Crystal; Symmetry; Method; Result
As1 Bi1 Te3; P2_1/m, No. 11; PET-OMat-S (machine-learned potential); "unit cell volume 344.0 Å³; number of formula units Z 2"
Al1 As1 In3 Sb3; Cm, No. 8; N12; "unit cell volume 504.4 Å³; number of atoms in the cell 16; volume per atom 31.52 Å³"
C3 Ta2 V1; Immm, No. 71; PBEsol; unit cell volume (Z = 2) 124.2 Å³
Hf2 O7 Sb2; Fd-3m, No. 227; r2SCAN; "unit cell volume 1170 Å³; number of formula units Z 8; volume per atom 13.29 Å³"